tetragonal chromium manganese cobalt nitride (CrMn$_{2}$CoN) (space group P4/mmm) by DFT-r2SCAN → permittivity at 633 nm (ε1) 5.9, permittivity at 633 nm (ε2) 18
Y2Rh5ZnB2 (space group P4/mbm) by DFT-r2SCAN → permittivity at 633 nm (ε1) 2.2, permittivity at 633 nm (ε2) 20
Cs2PaTe3O12 (space group R-3m) by DFT-r2SCAN → permittivity at 633 nm (ε1) 3.4, permittivity at 633 nm (ε2) 0.22
orthorhombic Hf-Ga compound Hf$_{3}$Ga$_{4}$ (space group Cmcm) by DFT-r2SCAN → permittivity at 633 nm (ε1) 6.5, permittivity at 633 nm (ε2) 21
trigonal potassium sodium aluminum fluoride (K$_{3}$Na$_{2}$AlF$_{9}$) (space group P$\bar{3}$m1) by DFT-r2SCAN → permittivity at 633 nm (ε1) 1.4, permittivity at 633 nm (ε2) 0.02
hexagonal Nb$_{4}$GaC$_{2}$N (space group P$\bar{6}$m2) by DFT-r2SCAN → permittivity at 633 nm (ε1) 5.7, permittivity at 633 nm (ε2) 20
tetragonal Mg-Ag-Sn compound Mg$_{4}$Ag$_{15}$Sn (space group P4/mmm) by DFT-r2SCAN → permittivity at 633 nm (ε1) -17, permittivity at 633 nm (ε2) 4.4
trigonal lanthanum yttrium nickel germanide (LaYNi$_{2}$Ge$_{2}$) (space group P$\bar{3}$m1) by DFT-r2SCAN → permittivity at 633 nm (ε1) -6.2, permittivity at 633 nm (ε2) 9.9
tetragonal Nb-Pd-Pt compound Nb$_{6}$PdPt (space group I4/mmm) by DFT-r2SCAN → permittivity at 633 nm (ε1) -7.3, permittivity at 633 nm (ε2) 34
cubic La-Y-Rh compound LaYRh$_{4}$ (space group F$\bar{4}$3m) by DFT-r2SCAN → permittivity at 633 nm (ε1) -13, permittivity at 633 nm (ε2) 28
β-wolfram by DFT-r2SCAN → permittivity at 633 nm (ε1) -3.4, permittivity at 633 nm (ε2) 35
tetragonal Zr-Zn compound Zr$_{4}$Zn (space group I4/m) by DFT-r2SCAN → permittivity at 633 nm (ε1) -3.2, permittivity at 633 nm (ε2) 26
Th2Cd3Sn3 (space group Pmmm) by DFT-r2SCAN → permittivity at 633 nm (ε1) -9.6, permittivity at 633 nm (ε2) 18
orthorhombic Sc-Zn compound Sc$_{6}$Zn$_{5}$ (space group Immm) by DFT-r2SCAN → permittivity at 633 nm (ε1) 1.6, permittivity at 633 nm (ε2) 13